First-principles data

PBEsol+D3(BJ) predicts that triclinic C4H12F4O2Se2Sn2 (P-1, No. 2) (-2.4% uniaxial strain along [100]) (remark: doubtful: the cell may not be fully relaxed) has an effective mass of electrons of 1.62 m_e.
r2SCAN gives monoclinic B4AsP3 (Cm, No. 8) (remark: doubtful) an effective mass of electrons of 0.34 m_e.
r²SCAN+rVV10 predicts that rhombohedral Rb3PaPu3Se8 (R-3m, No. 166) has an effective mass of electrons of 44.00 m_e.
r2SCAN predicts that orthorhombic Ba2CdF6 (Immm, No. 71) has an effective mass of electrons of 0.59 m_e.
r2SCAN gives triclinic SrAg(HF2)F4 (P-1, No. 2) an effective mass of electrons of 7.00 m_e.
r²SCAN+rVV10 gives tetragonal BaSnAs2 (I-42d, No. 122) an effective mass of electrons of 0.45 m_e.
r2SCAN predicts that tetragonal LaCuNb2O7Cl (P4/mmm, No. 123) has an effective mass of electrons of 3.20 m_e.
PBEsol predicts that hexagonal ordered Cs2NaAs0.5P0.5 (P-6m2, No. 187) has an effective mass of electrons of 0.16 m_e.